Calculated properties

[r2SCAN+rVV10] Al2CuLiRb4P4 [Pmm2, No. 25]: magnetic moment = 0.00 μB/formula unit
[r2SCAN] CoY16Se15S16 [P1, No. 1] (remark: the magnetic order is undecided): magnetic moment = 2.00 μB/formula unit